Calculated properties

Calculations on MnFe3Sb2(PO4)6 (space group P1) with r2SCAN+U shifted to the HSE06 gap yield a photon energy hν at the 1 per micron onset of direct absorption of 3.51 eV, a calculated optical absorption onset relative to Eg of 0.09 eV, a photon energy hν at the 10 per micron onset of direct absorption of 4.33 eV, a direct absorption coefficient at 589 nm of 0.00 per μm and a η_max of an ideal 0.5 μm thick solar cell (direct transitions only) of 1.0 %.
With r2SCAN+U+rVV10 shifted to the HSE06 gap, we obtain for FeH₁₀N₄O₈S₂ (space group P-1) a photon energy hν at the 1 per micron onset of direct absorption of 5.65 eV, a calculated optical absorption onset relative to Eg of 1.43 eV, a photon energy hν at the 10 per micron onset of direct absorption of 6.28 eV, a direct absorption coefficient at 589 nm of 0.00 per μm and a η_max of an ideal 0.5 μm thick solar cell (direct transitions only) of 0.0 %.
With r2SCAN+rVV10 shifted to the HSE06 gap, we obtain for AuRbS₃ (space group C2/c) a photon energy hν at the 1 per micron onset of direct absorption of 2.98 eV, a calculated optical absorption onset relative to Eg of 0.21 eV, a photon energy hν at the 10 per micron onset of direct absorption of 3.14 eV, a direct absorption coefficient at 589 nm of 0.00 per μm and a η_max of an ideal 0.5 μm thick solar cell (direct transitions only) of 4.5 %.
Calculations on K₂Fe₃(P₂O₇)₂·2H₂O (space group P2₁/c) with r2SCAN+U shifted to the HSE06 gap yield a photon energy hν at the 1 per micron onset of direct absorption of 5.48 eV, a calculated optical absorption onset relative to Eg of 1.61 eV, a photon energy hν at the 10 per micron onset of direct absorption of 7.18 eV, a direct absorption coefficient at 589 nm of 0.00 per μm and a η_max of an ideal 0.5 μm thick solar cell (direct transitions only) of 0.0 %.
Calculations on AlCdF₆Rb (space group Imma) with r2SCAN shifted to the HSE06 gap yield a photon energy hν at the 1 per micron onset of direct absorption of 7.74 eV, a calculated optical absorption onset relative to Eg of 0.99 eV, a photon energy hν at the 10 per micron onset of direct absorption of 8.11 eV, a direct absorption coefficient at 589 nm of 0.00 per μm and a η_max of an ideal 0.5 μm thick solar cell (direct transitions only) of 0.0 %.
With r2SCAN shifted to the HSE06 gap, we obtain for Ra2LuO3Cl (space group P4/nmm) a photon energy hν at the 1 per micron onset of direct absorption of 5.58 eV, a calculated optical absorption onset relative to Eg of 0.69 eV, a photon energy hν at the 10 per micron onset of direct absorption of 6.36 eV, a direct absorption coefficient at 589 nm of 0.00 per μm and a η_max of an ideal 0.5 μm thick solar cell (direct transitions only) of 0.0 %.
With r2SCAN shifted to the HSE06 gap, we obtain for CeF₆Li₂ (space group P-31m) a photon energy hν at the 1 per micron onset of direct absorption of 5.29 eV, a calculated optical absorption onset relative to Eg of 0.18 eV, a photon energy hν at the 10 per micron onset of direct absorption of 5.52 eV, a direct absorption coefficient at 589 nm of 0.00 per μm and a η_max of an ideal 0.5 μm thick solar cell (direct transitions only) of 0.0 %.
Calculations on LiTlUBr6 (space group P-31c) with r2SCAN+U shifted to the HSE06 gap yield a photon energy hν at the 1 per micron onset of direct absorption of 2.96 eV, a calculated optical absorption onset relative to Eg of 0.19 eV, a photon energy hν at the 10 per micron onset of direct absorption of 4.55 eV, a direct absorption coefficient at 589 nm of 0.00 per μm and a η_max of an ideal 0.5 μm thick solar cell (direct transitions only) of 3.3 %.
Calculations on Rb3CdFe2F9 (space group C2) with r2SCAN+U shifted to the HSE06 gap yield a photon energy hν at the 1 per micron onset of direct absorption of 5.44 eV, a calculated optical absorption onset relative to Eg of 2.37 eV, a photon energy hν at the 10 per micron onset of direct absorption of 6.40 eV, a direct absorption coefficient at 589 nm of 0.00 per μm and a η_max of an ideal 0.5 μm thick solar cell (direct transitions only) of 0.0 %.
With r2SCAN+rVV10 shifted to the HSE06 gap, we obtain for C₁₅H₁₁ClN₂O₃ (space group P-1) a photon energy hν at the 1 per micron onset of direct absorption of 4.30 eV, a calculated optical absorption onset relative to Eg of 0.01 eV, a photon energy hν at the 10 per micron onset of direct absorption of 4.37 eV, a direct absorption coefficient at 589 nm of 0.00 per μm and a η_max of an ideal 0.5 μm thick solar cell (direct transitions only) of 0.0 %.
With r2SCAN+U shifted to the HSE06 gap, we obtain for F₆FrGaNi (space group Imma) a photon energy hν at the 1 per micron onset of direct absorption of 6.35 eV, a calculated optical absorption onset relative to Eg of 0.54 eV, a photon energy hν at the 10 per micron onset of direct absorption of 8.19 eV, a direct absorption coefficient at 589 nm of 0.00 per μm and a η_max of an ideal 0.5 μm thick solar cell (direct transitions only) of 0.0 %.
With r2SCAN shifted to the HSE06 gap, we obtain for AsF₆K₃ (space group P2₁/c) a photon energy hν at the 1 per micron onset of direct absorption of 6.05 eV, a calculated optical absorption onset relative to Eg of 0.00 eV, a photon energy hν at the 10 per micron onset of direct absorption of 6.12 eV, a direct absorption coefficient at 589 nm of 0.00 per μm and a η_max of an ideal 0.5 μm thick solar cell (direct transitions only) of 0.0 %.
With r2SCAN shifted to the HSE06 gap, we obtain for Rb3YbF6 (space group P21/c) a photon energy hν at the 1 per micron onset of direct absorption of 8.98 eV, a calculated optical absorption onset relative to Eg of 2.19 eV, a photon energy hν at the 10 per micron onset of direct absorption of 10.26 eV, a direct absorption coefficient at 589 nm of 0.00 per μm and a η_max of an ideal 0.5 μm thick solar cell (direct transitions only) of 0.0 %.
With r2SCAN+rVV10 shifted to the HSE06 gap, we obtain for C₁₄H₃₄N₄O₄ (space group P-1) a photon energy hν at the 1 per micron onset of direct absorption of 7.16 eV, a calculated optical absorption onset relative to Eg of 0.04 eV, a photon energy hν at the 10 per micron onset of direct absorption of 7.20 eV, a direct absorption coefficient at 589 nm of 0.00 per μm and a η_max of an ideal 0.5 μm thick solar cell (direct transitions only) of 0.0 %.
Calculations on NpO₈P₂Pb (space group R-3) with r2SCAN shifted to the HSE06 gap yield a photon energy hν at the 1 per micron onset of direct absorption of 4.17 eV, a calculated optical absorption onset relative to Eg of 0.18 eV, a photon energy hν at the 10 per micron onset of direct absorption of 5.85 eV, a direct absorption coefficient at 589 nm of 0.00 per μm and a η_max of an ideal 0.5 μm thick solar cell (direct transitions only) of 0.0 %.
Calculations on C₃₀H₂₂N₄O₈ (space group P-1) with r2SCAN+rVV10 shifted to the HSE06 gap yield a photon energy hν at the 1 per micron onset of direct absorption of 4.22 eV, a calculated optical absorption onset relative to Eg of 0.66 eV, a photon energy hν at the 10 per micron onset of direct absorption of 4.55 eV, a direct absorption coefficient at 589 nm of 0.00 per μm and a η_max of an ideal 0.5 μm thick solar cell (direct transitions only) of 0.2 %.
With r2SCAN shifted to the HSE06 gap, we obtain for MgO₆PtY₂ (space group P2₁/c) a photon energy hν at the 1 per micron onset of direct absorption of 4.17 eV, a calculated optical absorption onset relative to Eg of 0.21 eV, a photon energy hν at the 10 per micron onset of direct absorption of 4.54 eV, a direct absorption coefficient at 589 nm of 0.00 per μm and a η_max of an ideal 0.5 μm thick solar cell (direct transitions only) of 0.0 %.
With r2SCAN shifted to the HSE06 gap, we obtain for NaBa3RuO6 (space group R-3c) a photon energy hν at the 1 per micron onset of direct absorption of 2.95 eV, a calculated optical absorption onset relative to Eg of 0.02 eV, a photon energy hν at the 10 per micron onset of direct absorption of 3.00 eV, a direct absorption coefficient at 589 nm of 0.00 per μm and a η_max of an ideal 0.5 μm thick solar cell (direct transitions only) of 3.8 %.
Calculations on Ba₆Lu₂Mo₃O₁₈ (space group R-3m) with r2SCAN shifted to the HSE06 gap yield a photon energy hν at the 1 per micron onset of direct absorption of 3.39 eV, a calculated optical absorption onset relative to Eg of 0.10 eV, a photon energy hν at the 10 per micron onset of direct absorption of 3.92 eV, a direct absorption coefficient at 589 nm of 0.00 per μm and a η_max of an ideal 0.5 μm thick solar cell (direct transitions only) of 1.6 %.
With r2SCAN shifted to the HSE06 gap + SOC, we obtain for KPbScBr6 (space group P-31c) a photon energy hν at the 1 per micron onset of direct absorption of 4.12 eV, a calculated optical absorption onset relative to Eg of 0.00 eV, a photon energy hν at the 10 per micron onset of direct absorption of 4.12 eV, a direct absorption coefficient at 589 nm of 0.00 per μm and a η_max of an ideal 0.5 μm thick solar cell (direct transitions only) of 0.0 %.
Calculations on O₈RaV₂Zr (space group P-3m1) with r2SCAN shifted to the HSE06 gap yield a photon energy hν at the 1 per micron onset of direct absorption of 4.81 eV, a calculated optical absorption onset relative to Eg of 0.26 eV, a photon energy hν at the 10 per micron onset of direct absorption of 4.90 eV, a direct absorption coefficient at 589 nm of 0.00 per μm and a η_max of an ideal 0.5 μm thick solar cell (direct transitions only) of 0.0 %.
With r2SCAN shifted to the HSE06 gap, we obtain for K2ZnSb(SH)S3 (space group P-1) a photon energy hν at the 1 per micron onset of direct absorption of 3.85 eV, a calculated optical absorption onset relative to Eg of 0.16 eV, a photon energy hν at the 10 per micron onset of direct absorption of 4.04 eV, a direct absorption coefficient at 589 nm of 0.00 per μm and a η_max of an ideal 0.5 μm thick solar cell (direct transitions only) of 0.2 %.
With r2SCAN shifted to the HSE06 gap, we obtain for AgAsO₈V₂ (space group P-3m1) a photon energy hν at the 1 per micron onset of direct absorption of 3.66 eV, a calculated optical absorption onset relative to Eg of 0.19 eV, a photon energy hν at the 10 per micron onset of direct absorption of 4.16 eV, a direct absorption coefficient at 589 nm of 0.00 per μm and a η_max of an ideal 0.5 μm thick solar cell (direct transitions only) of 0.7 %.
With r2SCAN shifted to the HSE06 gap, we obtain for gamma-CaP2O6 (space group Cc) a photon energy hν at the 1 per micron onset of direct absorption of 8.24 eV, a calculated optical absorption onset relative to Eg of 0.58 eV, a photon energy hν at the 10 per micron onset of direct absorption of 9.20 eV, a direct absorption coefficient at 589 nm of 0.00 per μm and a η_max of an ideal 0.5 μm thick solar cell (direct transitions only) of 0.0 %.